Calculated properties

Calculations on Zr2TiGeO8 (I-4) with DFT-HSE06 yield a calculated band gap E_g of 4.92 eV.